First-principles data

Q: What does r2SCAN+U+rVV10 give for CsBiFeCl6 (space group C2)?
A: The barycentre of the filled part of the Fe 3d band referenced to the valence band edge E$_{v}$ is -3.58 eV, the Cl 3p PDOS per atom integrated over occupied states is 5.6 and the barycentre of the filled part of the Cl 3p band referenced to the valence band edge E$_{v}$ is -2.54 eV.

Task: estimate the r2SCAN+U result for RbSrNpBr6 (space group P-31c).
Answer: barycentre of the filled part of the Br 4p band referenced to the valence band edge E$_{v}$ -2.29 eV